{"compound": "CuCo₃O₇", "space_group": "P1̄, No. 2", "method": "r2SCAN", "magnetic moment [μB per formula unit]": 4.00}